{"compound": "MgHfRuAu", "space_group": "F4̄3m, no. 216", "method": "PBEsol", "cell volume (16 atoms) [Å³]": 268.0}
{"compound": "PbSn₂O₃", "space_group": "P2₁/m, no. 11", "method": "MACE-MPA-0 (machine-learned potential)", "cell volume [Å³]": 242.0, "number of atoms in the cell": 12}
{"compound": "MnFePt₂Ni₇", "space_group": "Cm, no. 8", "method": "MACE-MPA-0 (machine-learned potential)", "cell volume [Å³]": 266.9, "number of atoms in the cell": 22, "volume per atom [Å³]": 12.13}
{"compound": "L12 TaCo₃", "method": "AM05", "cell volume (4 atoms) [Å³]": 45.96}
{"compound": "RuRh", "space_group": "C2", "method": "PET-OMAD-S (machine-learned potential)", "cell volume [Å³]": 160.5, "number of formula units Z": 6}
{"compound": "ordered Hg₀.₅Cd₀.₅S", "space_group": "R3m, no. 160", "method": "LDA", "cell volume (hexagonal axes) [Å³]": 290.8, "number of atoms in the cell": 12}
{"compound": "Hf₃ZrO₈", "space_group": "P1, no. 1", "method": "PBE", "cell volume [Å³]": 136.1, "number of formula units Z": 1}
{"compound": "NbTaN₂", "space_group": "P6̄m2, no. 187", "method": "MS2", "cell volume [Å³]": 42.93, "number of formula units Z": 1, "volume per atom [Å³]": 10.73}
{"compound": "wurtzite indium nitride", "space_group": "P6₃mc, no. 186", "method": "PBEsol", "cell volume (Z = 2) [Å³]": 62.12}
{"compound": "Pt₃Cu₂", "space_group": "C2/m, no. 12", "method": "PET-OMat-S (machine-learned potential)", "cell volume [Å³]": 142.8, "number of atoms in the cell": 10, "volume per atom [Å³]": 14.28}
{"compound": "Cs₂CdZrSe₄", "space_group": "Fddd, no. 70", "method": "r2SCAN", "cell volume (64 atoms) [Å³]": 3481}
{"compound": "Ba₄AsSe₃", "space_group": "Pm3̄m, no. 221", "method": "WC", "cell volume (8 atoms) [Å³]": 283.4}